Calculated properties

Ba7I2Br12 (space group P-6, no. 174)
functional: r2SCAN+rVV10
bulk modulus B_0: 30 GPa